Cu6AuSn (space group P-6m2) | DFT (r2SCAN) | Sn 5p electron count per atom (filled states) 3.4 | tin 5p band centre (filled states only, Fermi level at zero) -4.19 eV
V2MnRu3 (space group P4/mmm) | DFT (r2SCAN) | logarithmic volume derivative of the magnetic moment 0.45 | bulk modulus 219 GPa